DFT results

Y2Mg3Au2 (C2/m)
functional: DFT (r2SCAN)
minimum Mg–Au interatomic distance: 2.72 Å
minimum Y–Au interatomic distance: 3.01 Å

SrTaIr2Al (I-4m2)
functional: DFT (r2SCAN)
minimum Ir–Al interatomic distance: 2.57 Å
minimum Ta–Ir interatomic distance: 2.57 Å
minimum Sr–Ir interatomic distance: 3.28 Å